[DFT-HSE06] MgBe2Te3 [Cc], interstitial H: transition level above valence band (+1/-1) = 0.94 eV, transition level below conduction band (+1/-1) = 1.82 eV
[PBE0] β-Ga₂O₃, Li interstitial paired with C at the O position (remark: the host may rearrange around C_O–Li_i(+3); the host may rearrange around C_O–Li_i(+4)): transition level above valence band (+4/+3) = 2.17 eV
[DFT-r2SCAN] LaAu₂InGe [P4/nmm]: absorption of a small sphere in water (400 to 700 nm) = 16 μm²/μm³, absorption of a small sphere in water (700 to 1350 nm) = 7.2 μm²/μm³
[DFT-r2SCAN] Bi(SO₄)F [C2/m]: bulk modulus = 68 GPa
[r²SCAN+U shifted to the HSE06 gap] RbUReO6 [Imm2]: theoretical onset above band gap = 0.21 eV, onset of direct absorption at 10 per μm = 1.06 eV, efficiency of an ideal solar cell 0.5 μm thick by direct absorption = 23.1 %
[DFT-r2SCAN] Mg2Ni2In [Immm]: wavelength (dip in reflectance) = 440 nm, reflectance (dip in reflectance) = 47 %
[DFT-r2SCAN] stannite-type Cu₂CdSiTe₄ (remark: doubtful): mean electron effective mass = 0.09 m_e
[r²SCAN+rVV10] Mn₂RhTe₆ [C2/m]: barrier to sliding = 5.63 meV/Å², barrier to sliding, at the harder gap if there are two = 5.63 meV/Å²
[r²SCAN+U] Co₄InO₈ [C2/m]: electron mass (along a) = 4.6 m_e, electron mass (along b) = 7.0 m_e
[optPBE-vdW] Ti2NbCN2 [Imm2]: volume = 10.3 Å³/atom
[DFT-r2SCAN] CaMg₂Ge [P4/nmm]: reflectance (450 nm) = 56 %, reflectance (550 nm) = 59 %, reflectance (633 nm) = 44 %, reflectance (650 nm) = 42 %
[DFT-r2SCAN] non-crystalline 93.6SiO₂·6.4Li₂O (remark: a learned potential made the glass): static dielectric constant = 4.541
[DFT-r2SCAN] YMgZn4 [P6/mmm]: resistivity times mean free path along worst axis = 11.8 ×10⁻¹⁶ Ω m²
[r²SCAN+rVV10 shifted to the HSE06 gap] Sr₂SiTe₂S₂ [P2₁/m]: refractive index at 589 nm (along b) = 2.53, refractive index at 589 nm (perpendicular to the bc plane) = 2.58, refractive index at 589 nm (along c) = 2.84
[r²SCAN+rVV10 with HSE06 band edges] Mg4TeSe2S [P-4m2], interstitial H, in the growth that favours it most: formation energy with Fermi level in mid gap = 1.64 eV
[MS-PBEl] Si₂C₃ [Imma]: density of states within about 0.2 eV of the Fermi level = 0.213 states/eV per atom
[DFT-r2SCAN] LaNiZn₂ [R3m]: unscreened plasma energy of free electrons = 4.28 eV, least unscreened plasma energy over polarisations = 2.77 eV, lowest plasmon = 11.90 eV, plasmonic quality −ε1/ε2 at 633 nm = 0.70, sunlight absorbed by an opaque piece = 37 %, daylight through a 10 nm film = 33 %
[DFT-r2SCAN] BaSrO₂ [R3̄m], at T = 300 K: lattice thermal conductivity = 3.9 W/(m K), isotopically pure lattice thermal conductivity = 4.0 W/(m K), lattice thermal conductivity in 100 nm grains = 3.0 W/(m K), lattice thermal diffusivity = 2.0 mm²/s, isochoric heat capacity = 1.99 MJ/(m³ K), heat capacity weighted anharmonic linewidth percent of frequency = 4.7
[Meep, on r²SCAN with the gap of HSE06] Al3Te5 [Pmma]: wire-grid extinction ratio at 248 nm = 43.1 dB, wire-grid transmittance at 248 nm = 41 %
[r²SCAN+rVV10 shifted to the HSE06 gap] In2UBr4F2 [C2/m]: refractive index at long wavelengths = 1.98, electronic permittivity = 3.92, refractive index at 589 nm = 2.03, birefringence at long wavelengths = 0.142, birefringence at 589 nm = 0.159, Abbe number = 25
[r²SCAN+rVV10] non-crystalline Ge₄₄Te₂₁Se₃₅ (remark: a learned potential made the glass): density = 4.98 g/cm³
[r²SCAN+rVV10] W (110)–single-layer ZrS₃ interface (remark: the sheet didn't stay whole): unrelaxed work of separation = 4.28 J/m², spacing = 1.89 Å, work function of the contact = 5.00 eV, change of vacuum level on adding the sheet = -0.276 eV
[r²SCAN+rVV10] C₁₄H₂₂O₈P₂S₂ [P1̄]: mean electron effective mass = 13.00 m_e
[DFT-r2SCAN] HgCd₂F₆ [P4₂/mnm]: distance to the next valence band = 0.00 eV
[DFT-r2SCAN] NaYSSe [R3m]: volume = 24.0 Å³/atom
[HSE06 with spin–orbit coupling] AgIn2AsTe2 [I-4m2], holes: Seebeck coefficient at 600 K (doping 1e+18 per cm³) = 352 μV/K, Seebeck coefficient at 600 K (doping 1e+19 per cm³) = 332 μV/K, Seebeck coefficient at 600 K (doping 1e+20 per cm³) = 176 μV/K, Seebeck coefficient at 600 K (doping 1e+21 per cm³) = 77 μV/K
[r²SCAN with HSE06 band edges] MgAl₂TiO₆ [R3], O vacancy defect, 9b (0.06 0.7 0.28), allowed μi giving the lowest defect E_form (remark: further charges may be stable): formation energy with Fermi level in mid gap = 0.62 eV
[DFT-HSE06] ErP [Fm-3m], electrons: highest power factor over relaxation time (300 K) = 2.9 ×10¹⁰ W/(m K² s), highest power factor over relaxation time (600 K) = 10 ×10¹⁰ W/(m K² s), highest power factor over relaxation time (900 K) = 21 ×10¹⁰ W/(m K² s)
[DFT-r2SCAN] RbLu(SeO₄)₂ [P3̄]: mean Bader basin volume (Rb) = 27.7 Å³, mean Bader basin volume (Lu) = 12.0 Å³, mean Bader basin volume (Se) = 8.5 Å³, mean Bader basin volume (O) = 18.1 Å³
[DFT-r2SCAN] LiNbRuPb [F4̄3m]: mean electron effective mass = 0.43 m_e
[DFT-r2SCAN] KUS3 [I4/mcm]: volume = 27.2 Å³/atom
[DFT-r2SCAN] SrSeO4 [P21/c], at 300 K: lattice thermal conductivity = 1.5 W/(m K), isotopically pure lattice thermal conductivity = 1.5 W/(m K), lattice thermal conductivity in 100 nm grains = 1.4 W/(m K), lattice thermal diffusivity = 0.72 mm²/s, isochoric heat capacity = 2.13 MJ/(m³ K), heat capacity weighted anharmonic linewidth percent of frequency = 3.5